DFT results

Task: estimate the r²SCAN with HSE06 band edges result for a vanadium-for-tin substitution in cubic SnO$_{2}$ (space group Pa$\bar{3}$, No. 205) (in the growth that favours it most) (remark: further charges may be stable).
Answer: charge-state 0 formation energy (E$_{F}$ at the VB maximum) 0.78 eV and charge-state -1 formation energy (E$_{F}$ at the VB maximum) 4.11 eV

Q: What does r²SCAN give for the ScAsO$_{4}$(110) surface (space group I4$_{1}$md, No. 109)?
A: The surface energy is 0.5 J m-2.

Q: What does r²SCAN+rVV10 give for Cu$_{2}$GaTe$_{2}$Se (space group Cc, No. 9)?
A: The average Bader volume of Cu is 15.9 Å³, the average Bader volume of Ga is 16.7 Å³, the average Bader volume of Te is 34.1 Å³ and the average Bader volume of Se is 28.8 Å³.

Task: estimate the r²SCAN result for intermetallic RuRh$_{3}$Ga$_{4}$ (space group P4/mmm, No. 123).
Answer: reflectance at 450 nm 47 %, reflectance at 550 nm 47 %, reflectance at 633 nm 46 % and reflectance at 650 nm 46 %

Q: What does HSE06 + SOC give for electrons in La2O2(CO3) (space group Ama2)?
A: The Seebeck coefficient (1e+18 cm⁻³ doping, 300 K) is -580 μV/K, the Seebeck coefficient (1e+19 cm⁻³ doping, 300 K) is -382 μV/K, the Seebeck coefficient (1e+20 cm⁻³ doping, 300 K) is -195 μV/K and the Seebeck coefficient (1e+21 cm⁻³ doping, 300 K) is -57 μV/K.

Q: What does r²SCAN+rVV10 give for C$_{2}$H$_{3}$BF$_{4}$LiN (space group P2$_{1}$/c, No. 14)?
A: The root-mean-square displacement of Li along one axis at 298 K is 0.180 angstrom, the root-mean-square displacement of B along one axis at 298 K is 0.171 angstrom, the root-mean-square displacement of C along one axis at 298 K is 0.186 angstrom, the root-mean-square displacement of N along one axis at 298 K is 0.205 angstrom, the root-mean-square displacement of H along one axis at 298 K is 0.315 angstrom and the root-mean-square displacement of F along one axis at 298 K is 0.216 angstrom.

Task: estimate the r²SCAN+DMFT at 600 K with no U on the anions result for Sr2TiO3 (space group Immm) (double counting: following, bands: r2scan, kelvin: 600, wavelength: 633).
Answer: PM-phase bandgap E$_{g}$ in the DMFT calculation of optical spectra 0.0 eV, reflectivity at 633 nm (DMFT) 31 %, DMFT absorption coefficient at 633 nm 23.0 per μm, DMFT optical conductivity integrated up to 0.5 eV, normalized to the band-structure value 71 % and α$_{sol}$ (flat metal surface, DMFT) 71 %

Q: What does r²SCAN give for intermetallic Pr$_{2}$Zn$_{5}$Sn (space group Cmcm, No. 63)?
A: The interband ε$_{2}$ at 3 eV is 17 and the interband ε$_{2}$ at 5 eV is 7.6.

Q: What does r²SCAN+D3(BJ) give for ordered Zr$_{0.5}$Ti$_{0.5}$S$_{2}$ (space group C2/m, No. 12)?
A: The volume is 21 Å³ per atom.

Task: estimate the r²SCAN result for intermetallic Ti$_{2}$WRh (space group P4/mmm, No. 123) (remark: metallic, and in good metals electrons carry most of the heat).
Answer: carrier thermal conductivity at 300 K according to the Wiedemann–Franz law 49 W/m-K, K/G 2.60, longitudinal elastic wave velocity (v$_{l}$) 5.48 km/s, shear-wave speed c$_{s}$ 2.77 km/s, average sound speed v$_{avg}$ 3.10 km/s, Debye temperature 372 K and minimum lattice thermal conductivity κ$_{min}$ 1.0 W/m-K

Q: What does r²SCAN+rVV10 give for Nb4SiTe4 (space group Pbam)?
A: The average on-site force constant of Nb is 235 N/m, the average on-site force constant of Si is 279 N/m and the average on-site force constant of Te is 108 N/m.

Q: What does r²SCAN give for ZnIn$_{2}$GeO$_{6}$ (space group R3, No. 146)?
A: The C11 is 305 GPa, the C12 is 149 GPa, the C13 is 78.1 GPa, the C33 is 204 GPa, the C44 is 51.6 GPa and the C14 is 20.5 GPa.